Computed values

* NaFe2SbO6 [Pbcm]: r2SCAN+U maximum local moment m_max 3.86 Bohr magnetons, μ_0M_s 0.00 T, energy gain of the FM state over the most stable alternative spin configuration -210 meV per magnetic atom